{"compound": "HfNb3O8", "space_group": "I-42m", "method": "DFT-PBEsol", "volume of the unit cell (24 atoms) [Å³]": 251.6}
{"compound": "ZrNb3O6", "space_group": "R-3", "method": "MS1", "volume of the unit cell (hexagonal axes, 60 atoms) [Å³]": 846.5}
{"compound": "AgMg2BO4", "space_group": "I-42m", "method": "hybrid DFT (HSE06)", "volume of the unit cell (16 atoms) [Å³]": 167.3}
{"compound": "FrCl", "space_group": "Fm-3m", "method": "r2SCAN+rVV10", "volume of the unit cell [Å³]": 353.3, "number of formula units Z": 4}